Calculated properties

## MAX-phase Zr₂InN
r2SCAN meta-GGA results
magnetic moment per formula unit: 0.00 μB

## Zr₆MnGa₂ in #189
r2SCAN meta-GGA results
magnetic moment per formula unit: 0.00 μB

## SrPbRu₂O₆ in #44
r2SCAN meta-GGA results
remark: another spin order may be lower
net moment: 4.00 μB/formula unit

## Ta₅C₄ in #87
r2SCAN meta-GGA results
net magnetic moment: 0.00 μB/formula unit